Simulation summary

## MgTi₄Ni₅ [P4/mmm]
r2SCAN results
E_hull: 56 meV per atom
cohesive energy E_c: 4.69 eV/atom
DOS at the Fermi level: 1.05 per eV per atom
γ_band: 24.8 mJ/(mol K²)
ρ: 6.22 g/cm³